{"compound": "Na2SnF6", "space_group": "P-31m", "method": "SG4", "calculated band gap [eV]": 5.2}
{"compound": "Ti2WRu", "space_group": "#225", "method": "DFT-PBEsol", "lowest optical phonon at the zone centre (negative if imaginary) [cm⁻¹]": 161.0, "electron-phonon coupling constant λ": 0.417, "electrons' mean free path at 300 K [nm]": 7.302}
{"compound": "NaSnBi3", "space_group": "#11", "method": "DFT-r2SCAN", "formation energy [eV/atom]": -0.1}
{"compound": "Li6MoN4", "space_group": "#137", "system": "holes", "method": "HSE06 + SOC", "Seebeck coefficient at 600 K (doping 1e+18 per cm³) [μV/K]": 717, "Seebeck coefficient at 600 K (doping 1e+19 per cm³) [μV/K]": 519, "Seebeck coefficient at 600 K (doping 1e+20 per cm³) [μV/K]": 326, "Seebeck coefficient at 600 K (doping 1e+21 per cm³) [μV/K]": 159}
{"compound": "Sr2MgZn3Ge4", "space_group": "#115", "method": "DFT-r2SCAN", "wavelength (dip in reflectance) [nm]": 630, "reflectance (dip in reflectance) [%]": 42}
{"compound": "orthorhombic beryllium silicon nitride", "system": "Ge_Si, on 1 of 8 sublattice sites", "method": "DFT-PBEsol", "substitution energy [eV]": 2.5}
{"compound": "ZnSc2GeN4", "space_group": "#82", "system": "lattice fixed to that of ZnSc2SnN4", "method": "DFT-HSE06", "calculated band gap [eV]": 3.8}
{"compound": "FrTl2In", "space_group": "#11", "method": "DFT-r2SCAN", "reflectance (450 nm) [%]": 60, "reflectance (550 nm) [%]": 59, "reflectance (633 nm) [%]": 58, "reflectance (650 nm) [%]": 57}
{"compound": "Ag2PbBi2Te2", "space_group": "#166", "method": "r²SCANh", "volume [Å³/atom]": 34}
{"compound": "BiInTeS2", "space_group": "P21/m", "system": "Pb on Bi's site, in the growth that favours it most", "method": "r²SCAN+rVV10 with HSE06 band edges", "formation energy with Fermi level in mid gap [eV]": 0.22}
{"compound": "Ba2PtZn3Ga4", "space_group": "#115", "method": "DFT-r2SCAN", "reflectance (450 nm) [%]": 52, "reflectance (550 nm) [%]": 58, "reflectance (633 nm) [%]": 61, "reflectance (650 nm) [%]": 62}
{"compound": "LuCoC2", "space_group": "Amm2", "method": "DFT-PBEsol", "net magnetic moment [μB/atom]": 0.0}
{"compound": "YRu2CP", "space_group": "#63", "method": "DFT-r2SCAN", "bulk modulus [GPa]": 204}
{"compound": "CrVO4", "space_group": "C2/m", "method": "r²SCAN+U", "calculated least direct gap [eV]": 1.44}
{"compound": "CaGaGe", "space_group": "#194", "method": "DFT-r2SCAN", "remark": "metallic, and in good metals electrons carry most of the heat", "electronic thermal conductivity by Wiedemann Franz at 300 K [W/(m K)]": 6.6, "bulk over shear modulus": 1.41, "longitudinal sound speed [km/s]": 4.83, "transverse sound speed [km/s]": 2.91, "mean sound speed [km/s]": 3.22, "Debye temperature [K]": 341, "minimum lattice thermal conductivity [W/(m K)]": 0.75}
{"compound": "SrMg2N2", "space_group": "#164", "system": "biaxial ε∥ = +2%, (0001) plane", "method": "DFT-r2SCAN", "strain normal to the (0001) plane [%]": -1.035}